Computed values

Task: estimate the hybrid DFT (HSE06) result for ZnLi2Cl2Br2 (Cmmm, No. 65).
Answer: computed smallest direct gap 4.611 eV, G_Hill 12.20 GPa, Young's modulus (Voigt–Reuss–Hill average) 31.52 GPa, Voigt-Reuss-Hill Poisson ratio ν_VRH 0.292, aggregate compressional wave velocity VP 3.462 km/s and vt (polycrystal) 1.876 km/s

Q: What does hybrid DFT (HSE06) give for CdAlSbS (R3m)?
A: The computed smallest direct gap is 1.027 eV.

Q: What does GAM give for Sc3GaN4 (Imm2, No. 44)?
A: The computed smallest direct gap is 1.258 eV.

Task: estimate the DD-PBE0 result for AlGaIn2P4 (Pm, No. 6) (-3% strain applied along the [010] axis).
Answer: computed smallest direct gap 1.566 eV

Task: estimate the hybrid DFT (HSE06) result for CaCd2As2 (P-3m1).
Answer: computed smallest direct gap 1.111 eV

Task: estimate the B3PW91 result for calcium hydride (CaH2) (P42/mnm, No. 136).
Answer: computed smallest direct gap 4.496 eV and median energy of optical transitions 8.471 eV

Q: What does BLYP give for yttrium oxide (Y2O3) (P63/mmc, No. 194)?
A: The computed smallest direct gap is 3.474 eV.
Experimentally, Y2O3 (Ia-3) has a band gap of 5.6 eV (approximate).

Task: estimate the evGW0@r2SCAN result for ZrMgSe2 (P63/mmc, No. 194).
Answer: computed smallest direct gap 1.302 eV